Simulation summary

Mo₁₆AgAu (space group C2/m, monoclinic), uniaxial strain ε = +1.6% along [100]
functional: HSE12
average DOS within approximately ±0.4 eV of the Fermi level: 0.595 states/eV per atom

Ce₃ThO₈ (space group Pm-3m, cubic)
functional: r²SCAN + spin-orbit coupling
hole-band spin splitting: 0.00 meV
spin-splitting parameter α of the valence band: 0.00 eV Å
magnitude of the conduction-band spin splitting: 0.00 meV
spin-splitting parameter α of the conduction band: 0.00 eV Å

Sr2Pt4Ga3Sn (space group P-4m2)
functional: DFT-r2SCAN
density of states at the Fermi energy: 0.45 per eV per atom

Fm-3m ScAs(100) on Fm-3m HgF2(110), fit 2
functional: r²SCAN+rVV10 with HSE06 band edges
remark: this method failed a lab check: a barrier's change between two metals on one substrate
barrier height ΦBn: -0.277 eV
barrier height ΦBp: 2.76 eV

Co₃Si (space group Cmcm, orthorhombic), (0 1 0) face, 11.0 Å thick layer
functional: BEEF-vdW
remark: doubtful: it includes the strain energy of another functional's geometry
surface energy per unit area: 2.53 J/m2

Rb₂Np₂SnSe₆ (space group C2/m, monoclinic)
functional: r²SCAN+rVV10
energy offset ΔE to the next same-spin valence band: 0.09 eV

Ga3AlO6 (space group P-1), O vacancy, site 2i at 0.23 0.33 0.39, in the growth that favours it most
functional: r²SCAN with HSE06 band edges
remark: further charges may be stable
formation energy with the Fermi level at midgap: 0.71 eV

Cu₇Ga (space group Fm-3m, cubic)
functional: DFT-r2SCAN
imaginary dielectric function ε2 (interband only) at 3 eV: 10
imaginary dielectric function ε2 (interband only) at 5 eV: 6.4

HfZr₂C₂ (space group C2/m, monoclinic)
functional: r²SCAN, at 300 K with vibrations
phonon-corrected volume V at room temperature from the r2SCAN meta-GGA: 15.58 Å³ per atom

YAG (Y3Al5O12) (space group Ia-3d), Y 3d5/2 core level
functional: DFT-HSE06
core-level-to-VBM binding energy difference: 153.08 eV

Ag₂PbGeSe₄ (space group I222, orthorhombic)
functional: r²SCAN+rVV10
silver 4d occupation number per atom: 9.8
occupied Ag 4d band centre relative to the VBM: -4.64 eV
lead 6s occupation number per atom: 2.0
occupied Pb 6s band centre relative to the VBM: -9.01 eV
lead 6p occupation number per atom: 1.5
germanium 4s occupation number per atom: 1.3

CsBaZnF6 (space group Imma)
functional: DFT-HSE06
calculated band gap: 1.65 eV

La₃RuN₅ (space group P4/ncc, tetragonal)
functional: r²SCAN+rVV10
formation enthalpy: -1.08 eV atom⁻¹

Cd₃ZnO₄ (space group Cmmm, orthorhombic), free carriers (electrons)
functional: HSE06 + spin-orbit coupling
thermoelectric power (TEP) at 600 K with doping of 1e+18 per cubic centimetre: -366 μV K⁻¹
thermoelectric power (TEP) at 600 K with doping of 1e+19 per cubic centimetre: -180 μV K⁻¹
thermoelectric power (TEP) at 600 K with doping of 1e+20 per cubic centimetre: -55 μV K⁻¹

potassium tetraiodopalladate (space group I4/mmm, tetragonal)
functional: r²SCAN+rVV10 shifted to the HSE06 gap
calculated absorption threshold measured from the band-gap energy: 1.05 eV
direct optical absorption onset E_onset at 10 μm⁻¹: 2.95 eV
direct optical absorption coefficient α at λ = 589 nm: 0.00 per μm
theoretical maximum power conversion efficiency of a 0.5 μm thick solar cell from direct absorption: 5.1 %

Cs3Fe2F9 (space group P63/mmc)
functional: r²SCAN+U
root mean square atomic displacement (Cs, ∥ c, 298 K): 0.157 angstrom
Cs RMS displacement ⊥ c at 298 K: 0.137 angstrom
root mean square atomic displacement (Fe, ∥ c, 298 K): 0.120 angstrom
Fe RMS displacement ⊥ c at 298 K: 0.118 angstrom
root mean square atomic displacement (F, ∥ c, 298 K): 0.145 angstrom
F RMS displacement ⊥ c at 298 K: 0.149 angstrom

Hf₆MoAl (space group I4/mmm, tetragonal)
functional: DFT-r2SCAN
11 component of the elastic stiffness tensor in Voigt notation: 187 GPa
12 component of the elastic stiffness tensor in Voigt notation: 85.4 GPa
13 component of the elastic stiffness tensor in Voigt notation: 99.0 GPa
33 component of the elastic stiffness tensor in Voigt notation: 155 GPa
44 component of the elastic stiffness tensor in Voigt notation: 84.9 GPa
66 component of the elastic stiffness tensor in Voigt notation: 60.3 GPa

MgCo2Si (space group P4/mmm)
functional: DFT-r2SCAN
remark: metallic, and in good metals electrons carry most of the heat
Pugh ratio (K/G): 1.42
longitudinal elastic wave velocity (vl): 6.76 km s⁻¹
S-wave velocity VS: 4.07 km s⁻¹
average sound speed v_avg: 4.50 km s⁻¹
Debye temp.: 590 K
glass limit of κ_lat: 1.6 W m-1 K-1

MgMnTeO₆ (space group P-31c, trigonal)
functional: r²SCAN+U
mean on-site interatomic force constant (IFC) for Mg: 102 N/m
mean on-site interatomic force constant (IFC) for Mn: 516 N/m
mean on-site interatomic force constant (IFC) for Te: 748 N/m
mean on-site interatomic force constant (IFC) for O: 257 N/m

Al₂TaC₃ (space group P-3m1, trigonal), +1% biaxial strain parallel to (10-10)
functional: MACE-MPA-0 (machine-learned potential)
energy relative to the unstrained structure: 2.327 meV per atom
average of the two in-plane principal stresses (tension taken as positive): 3.501 GPa

ZrTa₈Nb₂ (space group C2/m, monoclinic)
functional: DFT-r2SCAN
unscreened plasma energy of the conduction electrons: 6.25 eV
lowest principal unscreened plasma frequency: 5.47 eV
energy of the lowest-lying plasmon: 21.15 eV
−ε′/ε″ (633 nm): 0.63
solar absorptance at zero transmittance: 31 %
luminous transmittance of a 10 nm thick film: 41 %

Co₅Al₄Ge (space group P4/mmm, tetragonal), +1% [001] uniaxial strain, lateral dimensions fixed
functional: DFT-PBEsol
wavenumber of the lowest-lying optical phonon at the Brillouin zone centre (negative if imaginary): 87.82 cm⁻¹

CaNiF₄ (space group C2/c, monoclinic)
functional: r²SCAN+U
ΔE_hull: 63 meV per atom
density: 3.48 g/cm^3

YAuGe (space group P-62m, hexagonal)
functional: DFT-r2SCAN
first-neighbor distance r(Au–Ge): 2.66 angstrom
first-neighbor distance r(Y–Ge): 2.92 angstrom

Cd₄BeSe₅ (space group I-4, tetragonal)
functional: r²SCAN+rVV10 and r²SCAN
wavenumber of the most intense infrared band: 446 cm⁻¹
band strength A of the most intense IR absorption: 872 km/mol
sum of infrared (IR) band intensities: 2417 km/mol
wavenumber of the highest-lying longitudinal polar phonon: 462 cm⁻¹

La₄ZnAl (space group C2/m, monoclinic)
functional: DFT-r2SCAN
magnetisation μ0M: 0.14 T
spin polarization at EF: 30 %

Sr₂CdZn₄Sn₃ (space group P-4m2, tetragonal)
functional: DFT-r2SCAN
main component Vzz of the EFG tensor at Sr: 2.18 ×10²¹ V/m²
Sr quadrupolar asymmetry parameter ηQ: 0.78
magnitude of CQ(Sr): 16.1 MHz
highest Sr NQR frequency: 2.55 MHz
main component Vzz of the EFG tensor at Cd: -8.70 ×10²¹ V/m²
Cd quadrupolar asymmetry parameter ηQ: 0.00

BaScIn₂ (space group P4/mmm, tetragonal)
functional: DFT-r2SCAN
main component Vzz of the EFG tensor at Ba: -11.7 ×10²¹ V/m²
Ba quadrupolar asymmetry parameter ηQ: 0.00
magnitude of CQ(Ba): 66.6 MHz
highest Ba NQR frequency: 33.3 MHz
main component Vzz of the EFG tensor at Sc: 2.51 ×10²¹ V/m²
Sc quadrupolar asymmetry parameter ηQ: 0.00

Ca₃Zr₂NbN₆ (space group C2/m, monoclinic)
functional: DFT-r2SCAN
44 component of the elastic stiffness tensor in Voigt notation: 127 GPa
55 component of the elastic stiffness tensor in Voigt notation: 127 GPa
66 component of the elastic stiffness tensor in Voigt notation: 151 GPa
15 component of the elastic stiffness tensor in Voigt notation: -7.5 GPa
25 component of the elastic stiffness tensor in Voigt notation: 7.7 GPa
35 component of the elastic stiffness tensor in Voigt notation: 0.2 GPa

Ba₂MgBi₂ (space group Cmc2₁, orthorhombic), oxygen substituting for bismuth, Wyck. 4a, frac. coords. 0 0.17 0.73, most defect-favoring growth limit
functional: r²SCAN+rVV10 with HSE06 band edges
defect formation energy of the +1 charge state for EF at the valence band edge: 2.01 eV
defect formation energy of the 0 charge state for EF at the valence band edge: 2.46 eV
defect formation energy of the -1 charge state for EF at the valence band edge: 3.47 eV

ScIrPtIn (space group I-4m2, tetragonal)
functional: DFT-r2SCAN
partial DOS of Sc 3d states at EF per eV and Sc atom: 0.31
partial DOS of Ir 5d states at EF per eV and Ir atom: 0.19
partial DOS of Pt 5d states at EF per eV and Pt atom: 0.10
partial DOS of In 5s states at EF per eV and In atom: 0.028
partial DOS of In 5p states at EF per eV and In atom: 0.22

monoclinic hafnia, nitrogen substituting for oxygen neighboring interstitial fluorine
functional: DFT-HSE06
remark: N_O–F_i(+4) can rearrange into a lower defect; the host may rearrange around N_O–F_i(+4); N_O–F_i can rearrange into a lower defect; shallow levels aren't counted
maximum stable charge: 4 e